First-principles data

Nb$_{2}$RhIrSn$_{2}$ (Pm, no. 6), 193Ir Mössbauer spectrum by r²SCAN → mean isomer shift against Ir metal 1.12 mm/s
I4/mmm Pt2Si(101) on P42/nmc HfO2(100) by r²SCAN+rVV10 → shortest distance across 2.32 Å, interface dipole 0.943 eV